Computed values

When CsW2O6 (Imma) is calculated with r²SCAN+U, the unit cell volume is 555.1 Å³ and the number of atoms in the cell is 36. When SrAlTcO6 (P312) is calculated with r2SCAN, the unit cell volume (9 atoms) is 116.8 Å³ and the volume per atom is 12.98 Å³. We ran r²SCAN+rVV10 on Zr2Ni2InSb (P-4m2) and found that its unit cell volume is 113.0 Å³ and its number of atoms in the cell is 6. When Hf4CoAg (P4/mmm) is calculated with r2SCAN, the unit cell volume is 114.8 Å³ and the number of atoms in the cell is 6. We ran CHGNet 0.3.0 (machine-learned potential) on SmPtSi3 (Fmm2) and found that its unit cell volume (Z = 4) is 355.2 Å³. We ran HSE06 on ZrTiPd2 (P4/mmm) and found that its unit cell volume is 68.05 Å³ and its number of formula units Z is 1. We ran r2SCAN on In3Ba2SrAsSb2 (Amm2) (remark: doubtful) and found that its unit cell volume is 607.1 Å³ and its number of atoms in the cell is 18. When gallium tantalate (GaTaO4) (Cmc2_1) is calculated with PBE, the unit cell volume is 311.3 Å³ and the number of formula units Z is 4. We ran PET-OMat-S (machine-learned potential) on NiCuIn (P63/mmc) and found that its unit cell volume (Z = 2) is 87.59 Å³ and its volume per atom is 14.60 Å³. We ran PBEsol on ordered Al1.5In0.5S3 (R3) and found that its unit cell volume (hexagonal axes) is 545.9 Å³ and its number of atoms in the cell is 30. When MgSe2 (Pnnm) is calculated with WC, the unit cell volume (6 atoms) is 140.9 Å³ and the volume per atom is 23.49 Å³. We ran HSE06 on CoCuGa2 (I-4m2) and found that its unit cell volume (8 atoms) is 99.81 Å³. We ran r2SCAN on SrCoN (P4_2/mmc) and found that its unit cell volume is 101.3 Å³ and its number of formula units Z is 2. When Os3GaSiP (P212121) is calculated with r2SCAN, the unit cell volume (24 atoms) is 334.6 Å³ and the volume per atom is 13.94 Å³. We ran PET-OMAD-S (machine-learned potential) on Y2HfIn3 (P4/mmm) and found that its unit cell volume is 141.2 Å³, its number of formula units Z is 1 and its volume per atom is 23.54 Å³. When MoGeAs (P3_212) is calculated with optB88-vdW, the unit cell volume is 145.6 Å³ and the number of atoms in the cell is 9. We ran r2SCAN on Pb2SnZnSe4 (Pm) and found that its unit cell volume is 251.5 Å³ and its number of atoms in the cell is 8. We ran PBEsol on L21 TiRu2Ge and found that its unit cell volume (Z = 4) is 217.4 Å³. When LaCoGe6 (P4/mmm) is calculated with r2SCAN, the unit cell volume is 154.2 Å³, the number of atoms in the cell is 8 and the volume per atom is 19.27 Å³. When Cu4BiAs3S4 (Pm) is calculated with PET-MAD-S 1.6 (machine-learned potential), the unit cell volume (12 atoms) is 245.3 Å³ and the volume per atom is 20.44 Å³. We ran Tersoff (force field) on C5Si7 (P3m1) and found that its unit cell volume (12 atoms) is 139.7 Å³. We ran r2SCAN on Sc3Pt2 (P-3m1) and found that its unit cell volume is 101.5 Å³, its number of atoms in the cell is 5 and its volume per atom is 20.29 Å³. We ran PBEsol on Mn2PtNi6 (C2/m) and found that its unit cell volume is 204.2 Å³, its number of atoms in the cell is 18 and its volume per atom is 11.34 Å³. When PbGe2 (P-6m2) is calculated with PBE, the unit cell volume (12 atoms) is 358.0 Å³. We ran MACE-MPA-0 (machine-learned potential) on ScInAl2N4 (P2/m) and found that its unit cell volume is 82.88 Å³ and its number of formula units Z is 1. When LiCuIn2S4 (I-4) is calculated with r2SCAN, the unit cell volume (16 atoms) is 350.8 Å³. When CoPd3Zn4 (P4/mmm) is calculated with SOGGA, the unit cell volume is 103.6 Å³ and the number of formula units Z is 1. We ran r2SCAN on CsCl-type iron rhodium and found that its unit cell volume (2 atoms) is 26.79 Å³. When Na3AgTe (P6_3/m) is calculated with r2SCAN, the unit cell volume is 292.5 Å³ and the number of atoms in the cell is 10. We ran r2SCAN on VNbO4 (P-42_1m) and found that its unit cell volume is 132.2 Å³ and its number of formula units Z is 2. When calcium bismuth tantalate (CaBi2Ta2O9) (C2/m) is calculated with r²SCAN+rVV10, the unit cell volume (Z = 2) is 374.4 Å³ and the volume per atom is 13.37 Å³. When TaSeS (C2) is calculated with r²SCAN+rVV10, the unit cell volume (84 atoms) is 1825 Å³.